Computed values

Rb2TbScTe4 in P2/m, #10, Rb vacancy (V_{Rb}), Wyck. 1a, frac. coords. 0 0 0, most defect-favoring growth limit
functional: r2SCAN+rVV10 with HSE06 band edges
remark: further charges may be stable
E_form (E_F at midgap): -0.05 eV

Fr3MnH5 in I4/mcm, #140
functional: r2SCAN+rVV10
Mn–H nearest-neighbor distance: 1.77 angstrom
Fr–H nearest-neighbor distance: 3.07 angstrom

Ca5Al2P6 in Pbam, #55
functional: HSE06 with spin–orbit coupling
600 K thermoelectric power (TEP) without doping: -140 μV K⁻¹
900 K thermoelectric power (TEP) without doping: -65 μV K⁻¹

Ge2SiAs3 in C2/m
functional: HSE06 hybrid DFT
calculated direct band gap: 1.04 eV
calculated band gap with SOC: 1.03 eV

delta-SrSiO3, Al on the Si site (Al_{Si}), 2i site at (0.04, 0.02, 0.7)
functional: r2SCAN with HSE06 band edges
photoluminescence linewidth at 300 K for recombination of a conduction-band electron with the defect in charge state 0: 0.72 eV

BaSr6Ca8 in R-3, #148
functional: r2SCAN meta-GGA
mean Ba Bader volume: 48.8 Å³
mean Sr Bader volume: 44.4 Å³
mean Ca Bader volume: 46.8 Å³

LuCu3S3 in R-3, #148
functional: HSE06 hybrid DFT
calculated direct band gap: 2.50 eV
calculated band gap with SOC: 2.49 eV
experimental value: LuCu3S3 (trigonal, P-3): band gap 1.5 eV (thermal gap from conductivity)

Rb2NaAl6F21 in C2, interstitial F, in the growth that favours it most
functional: r2SCAN with HSE06 band edges
remark: By its imaginary polar vibration the perfect crystal would distort at 0 K, and these numbers are for the undistorted form
E_form (E_F at midgap): 1.49 eV